Simulation summary

formula  symmetry  system  theory  remark  result
tetragonal InRh2Zr2  P4/mbm, #127  (100) surface plane, 7.5 Å thick layer  HSE06  -  WF 3.50 eV
Zn4S3Te  R3m  -3% uniaxial strain along [0001]  HSE06  -  a 3.994 Å; unit-cell parameter c 37.75 Å; volumetric mass density 4.635 g/cm^3; mean nearest-neighbour distance 2.356 Å; d_min(S–first shell) 2.303 Å; distance from S to its farthest first-shell neighbor 2.396 Å
trigonal VTiHfSe6  P3m1, #156  -  vdW-DF-C09  doubtful: it includes the strain energy of another functional's geometry  heat of formation -1.09 eV atom⁻¹
tetragonal FeNbTi2  P4/mmm, #123  -  r²SCAN  -  Re(ε) at 633 nm -3.9; imaginary part of the relative permittivity at 633 nm 24
orthorhombic Y3LaS4  Cmmm, #65  -  r²SCAN  -  light transmittance τv of a 10 nm layer 74 %; width of the hyperbolic frequency range 0.00 eV; mean imaginary dielectric constant ε₂ due to interband transitions at wavelengths of 800 to 2500 nm 3.6
tetragonal Co3TaTi4  P4/mmm, #123  uniaxial strain ∥ [110]: +1.6%, transverse dimensions constant  PET-OMat-S (machine-learned potential)  -  lowest zone-center optical phonon frequency (negative if imaginary) 62.70 1/cm
orthorhombic AlCa3As3  Pnma, #62  -  r²SCAN + spin-orbit coupling  The undoped crystal's own electrons and holes change the coefficient by 10 μV/K or more up to 10¹⁸ per cm³ at 900 K, and the second set's often at heavier doping and lower temperature too. Those values hang on the gap, and on giving electrons and holes the same relaxation time. r2SCAN usually makes a gap too narrow. HSE06 gives these bands a gap of 1.26 eV  Seebeck coefficient S of the undoped material at 600 K -449 μV/K; Seebeck coefficient S of the undoped material at 900 K -389 μV/K
tetragonal Zn2HgMgS4  I-42m, #121  p-type carriers  r²SCAN + spin-orbit coupling  -  S at carrier concentration 1e+18 cm⁻³ and T = 900 K 766 μV/K; S at carrier concentration 1e+19 cm⁻³ and T = 900 K 568 μV/K; S at carrier concentration 1e+20 cm⁻³ and T = 900 K 372 μV/K; S at carrier concentration 1e+21 cm⁻³ and T = 900 K 187 μV/K
monoclinic Ni2VO7P  Cm, #8  absolute temperature 600 K  r²SCAN+U  -  phonon thermal conductivity 2.0 W m⁻¹ K⁻¹; phonon thermal conductivity of the isotopically pure crystal 2.0 W m⁻¹ K⁻¹; phonon thermal conductivity for a grain size of 100 nm 1.8 W m⁻¹ K⁻¹; phonon thermal diffusivity Dph 0.61 mm²/s; CV per unit volume 3.32 MJ/(m³ K); anharmonic phonon line width in % of frequency (heat-capacity-weighted average) 7.0
Fm-3m LiF(100) on Cmme Pb2OClF(010)  -  -  r²SCAN+rVV10 with HSE06 band edges  -  valence band step from Pb2OClF to LiF -2.65 eV; conduction band step from Pb2OClF to LiF 5.87 eV
tetragonal CdRb2Br2Cl2  I4/mmm, #139  -  r²SCAN+rVV10  -  electron effective mass for density of states calculations 0.47 m_0; 300 K effective density of conduction-band states NC 8.1e+18 cm⁻³; energy separation between the two lowest conduction bands 2.14 eV; hole effective mass 3.2 m_0; valence band DOS mass 17 m_0; effective density of states for holes at T = 300 K 1.8e+21 cm⁻³
monoclinic Al8C2S7O  Cm, #8  -  MACE-MPA-0 (machine-learned potential)  -  volume 19.0 Å3/atom